DFT results

ZrMoSi₄ (P2) by DFT-PBEsol => volume of the unit cell 263.7 Å³, number of formula units Z 3
ScRu2 (Fd-3m) by HISS => volume of the unit cell 380.5 Å³, number of formula units Z 8, volume per atom 15.85 Å³
AgZn2GaS2Se2 (Cm) by hybrid DFT (HSE06) => volume of the unit cell (16 atoms) 360.6 Å³, volume per atom 22.54 Å³
Sc5SeS4 (R-3m) by DFT (r2SCAN) => volume of the unit cell (hexagonal axes) 545.7 Å³, number of atoms in the cell 30, volume per atom 18.19 Å³
MgPbZn₂Se₄ (I-42m) by hybrid DFT (HSE06) => volume of the unit cell (16 atoms) 441.1 Å³, volume per atom 27.57 Å³
Hf2CSb2 (P-3m1) by DFT (r2SCAN) => volume of the unit cell (5 atoms) 107.0 Å³
Tl2CaO4 (Cmcm) by DFT (r2SCAN) => volume of the unit cell 388.1 Å³, number of atoms in the cell 28
KNa₂InCl₄ (P2/m) by r2SCAN+rVV10 => volume of the unit cell 207.8 Å³, number of atoms in the cell 8
Mn₃Co (Fm-3m) by PET-OMat-S (machine-learned potential) => volume of the unit cell (16 atoms) 190.1 Å³, volume per atom 11.88 Å³
Y₃NCl₆ (P-1) by r2SCAN+rVV10 => volume of the unit cell 476.0 Å³, number of formula units Z 2
Co₂AlO₄ (Imma) by DFT (r2SCAN) => volume of the unit cell 262.9 Å³, number of atoms in the cell 28
Na₃Cr₂VTe₆ (C2/m) by r2SCAN+rVV10 => volume of the unit cell 622.3 Å³, number of formula units Z 2
Ba₉PdPt₃ (P2₁/m) by DFT (r2SCAN) => volume of the unit cell 1168 Å³, number of formula units Z 2
HfPdGa (P-6m2) by PET-OMAD-S (machine-learned potential) => volume of the unit cell (Z = 1) 49.96 Å³, volume per atom 16.65 Å³
CrMn₂AlC (P4/mmm) by DFT (r2SCAN) => volume of the unit cell 60.35 Å³, number of formula units Z 1
HfZr₂Se₃Te₃ (Cm) by rVV10 => volume of the unit cell 521.6 Å³, number of formula units Z 2